trigonal CeH2P2O6 (P-3m1), sheet, layer count 1 / HISS / surface electron affinity (EA): 4.44 eV
layered perovskite strontium orthotitanate (110) surface, top layer a half-occupied layer of O, then Sr2TiO2, from the bulk band edges / HSE / surface electron affinity (EA): 2.98 eV
half-Heusler DyPtSb (311) surface, top layer a half-occupied layer of Pt, then Sb, from the bulk band edges / HSE (remark: 4f levels left out) / surface electron affinity (EA): 3.59 eV
monoclinic barium selenite (11-1) surface (P21/m), top layer O, then SeO, from the bulk band edges / HSE / surface electron affinity (EA): 1.33 eV
InAlPSb (Cc), (010) surface, 12.7 Å film / HISS+SOC / surface electron affinity (EA): 3.86 eV
quicklime (110) surface, top layer CaO, then CaO, from the bulk band edges / HSE / surface electron affinity (EA): -0.30 eV [measured: CaO (Fm-3m): surface electron affinity 1 eV]
CdGe2O5 (P-1), (010) surface, 9.9 Å film / r2SCAN+D3(BJ)-ATM / surface electron affinity (EA): 4.89 eV
triclinic copper(II) thiocyanate (101) surface (P-1), top layer CuS2C2N2, then CuS2C2N2, from the bulk band edges / r2SCAN+rVV10 / surface electron affinity (EA): 5.50 eV
monoclinic AgAlSeS (11-1) surface (Cc), top layer Se, then Al, from the bulk band edges / HSE / surface electron affinity (EA): 3.96 eV
orthorhombic Hg2BeTe3 (100) surface (Cmc21), top layer Hg, then Te, from the bulk band edges / r2SCAN+rVV10 / surface electron affinity (EA): 4.26 eV
brownmillerite-type Ca2FeGaO5 (001) surface, top layer 2 O, then O, from the bulk band edges / HSE / surface electron affinity (EA): 3.03 eV
monoclinic BaScAuTe3 (010) surface (P21/m), d_slab = 13.0 Å / r²SCAN / surface electron affinity (EA): 3.54 eV
CsSnSe3 (P-1), (100) surface, 17.7 Å film / r²SCAN / surface electron affinity (EA): 3.81 eV
orthorhombic lithium stannate (100) surface (Cmc21), d_slab = 15.1 Å / GGA-PBEsol / surface electron affinity (EA): 3.96 eV
trigonal BaCu2GeS4 (10-10) surface (P3121), top layer a half-occupied layer of S, then S and Cu, from the bulk band edges / HSE / surface electron affinity (EA): 3.08 eV
tetragonal CaAl2Se4 (100) surface (I422), d_slab = 14.9 Å / HSE / surface electron affinity (EA): 3.10 eV
trigonal InCdTiCl6 (11-20) surface (P312), d_slab = 6.6 Å / r²SCAN / surface electron affinity (EA): 4.12 eV
CaMg2S3 (P-3m1), (11-20) surface, 9.4 Å film / N12 / surface electron affinity (EA): 2.34 eV
monoclinic Sr5CaSe6 (010) surface (C2/m), top layer Sr2Se2, then SrCaSe2, from the bulk band edges / HSE / surface electron affinity (EA): 1.94 eV
monoclinic SnN2Se2 (001) surface (C2/m), top layer Se, then Sn, from the bulk band edges / r2SCAN+rVV10 / surface electron affinity (EA): 5.29 eV
tetragonal HoBi2O4Br (001) surface (P4/mmm), top layer a half-occupied layer of Br, then Bi, from the bulk band edges / HSE (remark: 4f levels left out) / surface electron affinity (EA): 5.05 eV
BaSr3Zr4O12 (Pm), (010) surface, ending in Sr2O2 over 2 O, from the bulk band edges / HSE / surface electron affinity (EA): -0.06 eV
CuSnF6 (P-1), (032) surface, ending in 3 F over CuSn, from the bulk band edges / r²SCAN / surface electron affinity (EA): 7.11 eV
Ni(BF4)F (C2/c), (100) surface, ending in F over NiBF3, from the bulk band edges / HSE / surface electron affinity (EA): 3.41 eV
triclinic Sr2CrN3 (110) surface (P-1), top layer Sr, then 2 N, from the bulk band edges / HSE (remark: The ionisation energy lies outside the usual range, so it may be wrong) / surface electron affinity (EA): -0.11 eV
tetragonal SrCu2SiS4 (100) surface (I-42m), top layer 2 S, then SrCu2Si, from the bulk band edges / r²SCAN / surface electron affinity (EA): 3.21 eV
orthorhombic Hf2N2S (001) surface (Immm), top layer a half-occupied layer of S, then Hf, from the bulk band edges / HSE / surface electron affinity (EA): 3.79 eV
monoclinic lithium orthotantalate (001) surface (P2/c), top layer Li3TaO4, then Li3TaO4, from the bulk band edges / HSE / surface electron affinity (EA): 1.56 eV
BaPdF4 (I4/mcm), (112) surface, ending in F over 2 F, from the bulk band edges / r²SCAN / surface electron affinity (EA): 4.15 eV
LiH2N (C2/c), sheet, 2 layers / HSE06+D3 / surface electron affinity (EA): 1.10 eV
monoclinic lanthanum disulfide (100) surface, top layer S, then La, from the bulk band edges / r²SCAN / surface electron affinity (EA): 4.70 eV
H-type lanthanum disilicate (100) surface (P-1), top layer O, then Si, O, LaO, La, 6 O, LaSi, 2 Si and O, from the bulk band edges / r²SCAN / surface electron affinity (EA): 2.04 eV